When melt-quenched amorphous Se-Sb-S-Ge (20 at.% Sb, 17.9 at.% S and 11 at.% Ge, balance Se) is calculated with a learned potential, the density ρ is 4.347 g/cm3 and the atomic number density ρ0 is 33.387 atoms/nm³. When Sc2MgPt4Ga (P4/mmm) is calculated with DFT (r2SCAN), the bandgap calculated with spin–orbit coupling (SOC) is 0.00 eV. When C11H17N3O3 (Pc) is calculated with r2SCAN+rVV10 shifted to the HSE06 gap, the direct-transition absorption onset at α = 1 × 10⁴ cm⁻¹ is 4.42 eV, the calculated onset–gap separation (E_onset − E_gap) is 0.20 eV, the direct-transition absorption onset at α = 10 × 10⁴ cm⁻¹ is 4.42 eV, the direct absorption coefficient at 589 nm is 0.00 per μm and the ideal solar conversion efficiency of a 0.5 micron thick PV cell without phonon-assisted absorption is 0.0 %. When Ga4NP2As (P-4m2) is calculated with AM05, the calculated lowest direct band-gap energy E_dir is 0.281 eV. We ran DFT (r2SCAN) on MgZnSeS (P3m1) and found that its Vzz at the Mg nucleus is -0.24 ×10²¹ V/m², its Mg quadrupolar asymmetry parameter ηQ is 0.00, its Mg quadrupolar coupling magnitude is 1.15 MHz, its highest nuclear quadrupole resonance frequency of magnesium is 0.344 MHz, its Vzz at the Zn nucleus is -0.147 ×10²¹ V/m² and its Zn quadrupolar asymmetry parameter ηQ is 0.00. We ran r2SCAN+rVV10 shifted to the HSE06 gap on C8H10K2N2Zn (C2/c) and found that its refractive index in the long-wavelength limit is 1.62, its high-frequency dielectric constant ε∞ is 2.61, its real part of the complex refractive index at 589 nm is 1.64, its long-wavelength Δn is 0.045, its double refraction for 589 nm light is 0.049 and its Abbe number is 35. We ran vdW-DF-cx on Ba2TcSe4 (I4/mmm) and found that its DOS near EF (about ±0.2 eV) is 0.646 states/eV per atom. We ran r2SCAN with spin–orbit coupling on CaCoGa2 (Cmcm) and found that its magnetocrystalline anisotropy energy per unit volume is 0.28 MJ/m³. When the (110) surface of MgTaRu2 (Fm-3m) (4.4 Å film) is calculated with DFT (PBEsol), the work function is 4.45 eV. When Ni4Au (C2/m) is calculated with BEEF-vdW, the mean atomic volume is 12.9 Å3/atom. We ran r2SCAN+rVV10 on melt-quenched amorphous Si-P-O (cation ratio Si:P = 80:20) (remark: a learned potential made the glass) and found that its density ρ is 2.299 g/cm3, its Young's modulus is 60.2 GPa, its mean cation coordination number is 4.03, its average bond distance is 1.606 Å and its energy of formation from the elements is -2.80 eV per atom. We ran hybrid DFT (HSE06) on Bi3OBr7 (P3m1) and found that its calculated band gap is 2.75 eV. When Ti vacancy in TiSnO4 (Cm) (site 2a at 0 0 0) is calculated with r2SCAN with HSE06 band edges, the unpaired electron count at charge +1 is 1, the unpaired electron count at charge 0 is 2, the unpaired electron count at charge -1 is 1, the unpaired electron count at charge -2 is 0.00 and the unpaired electron count at charge -3 is 1. We ran hybrid DFT (HSE06) on HfCuAsSe (P3m1) and found that its calculated min. direct gap is 1.12 eV and its bandgap calculated with spin–orbit coupling (SOC) is 0.32 eV. We ran DD-r2SCANH on Ge2HfSiO8 (Pmmm) and found that its calculated band gap is 4.50 eV. We ran r2SCAN+U on SnV3O8 (Cm) and found that its second-order elastic constant C46 is -8.5 GPa. We ran PET-OMAD-S (machine-learned potential) on GaAlB2N4 (R3m) (+1% biaxial strain in the (0001) plane) and found that its mean atomic volume is 8.5 Å3/atom. When SrV4O9 (P4/n) is calculated with r2SCAN+U (remark: the magnetic order is undecided), the total magnetic moment per atom is 0.00 μB/atom. We ran DFT (PBEsol) on GaB3Sb2As2 (Cm) (+2% uniaxial strain along [010]) and found that its E_strain is 1.258 meV/atom and its uniaxial stress σ (positive in tension) is 1.149 GPa. We ran DFT (r2SCAN) on Th2InN (P4/nmm) and found that its formation energy ΔEcp relative to the most competing phases is 80 meV/atom and its total DOS at the Fermi energy is 0.45 per eV per atom. We ran hybrid DFT (HSE06) on Ba3PbV2O8 (Amm2) and found that its total magnetic moment per atom is 0.14 μB/atom. We ran DFT (r2SCAN) on Hf3Si2/Si(111), with segregated F and found that its interface energy per unit area is 0.00 J m⁻². When Cs3SrCd2Cl9 (P-3m1) is calculated with DFT (r2SCAN), the Eg (r2SCAN, no SOC) is 3.90 eV. When Sc6Te2Se (C2/m) is calculated with DFT (r2SCAN), the dNN(Sc–Se) is 2.62 Å and the dNN(Sc–Te) is 2.95 Å.